| Compound | Space group | Method | Drude plasma energy ħΩ_p [eV] | r.m.s. Fermi speed [×10⁵ m/s] | Resistivity–mean free path product (ρλ) [×10⁻¹⁶ Ω m²] | ωp,min [eV] | Maximum plasma frequency [eV] | Resistivity–mean free path product along the best axis [×10⁻¹⁶ Ω m²] |
|---|---|---|---|---|---|---|---|---|
| TmPdGa2 | No. 63 | r2SCAN | 4.63 | 6.47 | 15.4 | 4.48 | 4.82 | 13.6 |
| Sc3SiN | No. 127 | r2SCAN | 3.04 | 3.08 | 17.8 | 2.98 | 3.14 | 15.3 |
| LaFe2Ga | No. 51 | r2SCAN | 3.29 | 3.69 | 19.3 | 2.91 | 3.50 | 17.3 |
| YNiRuGe2 | I-4m2 | r2SCAN | 4.00 | 4.82 | 15.7 | 3.43 | 4.96 | 11.4 |